Simulation summary

CrVO₄ (chromium(III) vanadate) (space group Cc, monoclinic), transition: Curie / r2SCAN+U fit to orders / mean-field Curie temperature from energy mapping: 93 K / Curie–Weiss temperature ΘCW from exchange parameters fitted to magnetic orderings: 93 K / width of the magnon spectrum from mapping the energies of magnetic orders onto a spin model: 29 meV / Dsw (energy-mapping method): 41 meV Å²